Computed values

1. Ba2VBr6 (P21/c): r²SCAN+U+rVV10 EFG Vzz (Ba) -3.30 ×10²¹ V/m², EFG asymmetry parameter η at the Ba site 0.94, magnitude of CQ(Ba) 18.8 MHz, highest nuclear quadrupole resonance frequency of barium 10.7 MHz, EFG Vzz (V) 1.25 ×10²¹ V/m², EFG asymmetry parameter η at the V site 0.92
2. Au2In2Bi (Cmc21): DFT (r2SCAN) CIE L* 90, CIELAB a* 0.00, CIELAB yellow-blue coordinate b* 1, C*ab 1
3. tetragonal V-Pt-Ga compound V5Pt4Ga (P4/mmm): DFT (r2SCAN) number of electrons in occupied 4p states per Ga atom 2.5, centre of gravity of the occupied Ga 4p states with respect to the Fermi energy -3.64 eV
4. La2Mg4NiCu (Amm2): DFT (r2SCAN) elastic modulus c11 72.4 GPa, elastic modulus c12 45.7 GPa, elastic modulus c13 29.1 GPa, elastic modulus c22 69.2 GPa, elastic modulus c23 36.3 GPa, elastic modulus c33 92.4 GPa
5. monoclinic zinc palladium oxide (Zn15PdO16) (Cm): r²SCANh density 5.85 g/cm^3, energy above the convex hull of competing phases 66 meV atom⁻¹
6. rhombohedral LiBrF2 (R-3m): PET-MAD-S 1.6 (machine-learned potential) formation energy from the elements -1.79 eV per atom
7. La2CuPtO6 (P21/m): r²SCAN+U minimum Cu–O interatomic distance 1.94 Å, minimum Pt–O interatomic distance 2.03 Å, minimum La–O interatomic distance 2.36 Å
8. orthorhombic Cs2HgBr3Cl (Immm): r²SCAN+rVV10 mh* along b 0.31 m_e, a-axis hole mass mh,a 0.76 m_e
9. film of BaSb2O6(10-12) [P-31m] on ZnO(11-20) [P6_3mc]: r²SCAN+rVV10 with HSE06 band edges ΔEv (film relative to the substrate) -1.66 eV, ΔEc (film relative to the substrate) 0.682 eV
10. orthorhombic lutetium iridium germanide (Lu3Ir2Ge3) (Cmcm): DFT (r2SCAN) interband contribution to ε2 at 0.5 eV 38, interband contribution to ε2 at 0.75 eV 37, interband contribution to ε2 at 1 eV 26, interband contribution to ε2 at 1.25 eV 21, interband contribution to ε2 at 1.5 eV 19, interband contribution to ε2 at 2 eV 15
11. RbBiS2 (R-3m), holes: HSE06+SOC thermopower at 900 K for a doping level of 1e+18 cm⁻³ 837 μV/K, thermopower at 900 K for a doping level of 1e+19 cm⁻³ 645 μV/K, thermopower at 900 K for a doping level of 1e+20 cm⁻³ 447 μV/K, thermopower at 900 K for a doping level of 1e+21 cm⁻³ 246 μV/K
12. rhombohedral zinc manganese oxide (ZnMnO3) (R-3), calculated at 600 K: r²SCAN+U phonon frequency below which 50% of the heat is carried for a grain size of 100 nm 94 cm⁻¹, phonon frequency below which 90% of the heat is carried for a grain size of 100 nm 284 cm⁻¹